DFT results

Compound & Symmetry & System & Functional & Remark & Atomic volume [Å³ per atom] \\
\hline
orthorhombic SiH2ClI & Pna21 & - & r²SCAN+rVV10 & - & 23.5 \\
trigonal ordered Mg1.5Hg0.5MnS3 & P3m1 & - & DFT (PBEsol) & not the ground state & 22.5 \\
orthorhombic Al4CuNi2Co & Pmmm & - & SevenNet-l3i5 (machine-learned potential) & - & 12.2 \\
orthorhombic Ti5Si & Cmmm & under 5 GPa pressure & DFT (PBEsol) & - & 15.0 \\
trigonal AlSiCN & P3m1 & - & r2SCAN meta-GGA & - & 10.4 \\
rhombohedral Sn3BiLiTe5 & R3m & - & r²SCAN+rVV10 & - & 31.1 \\
cubic Kr & Fm-3m & - & rVV10 & - & 42.3 \\
rhombohedral MgCN2 & R-3m & - & OFR2 & - & 10.7 \\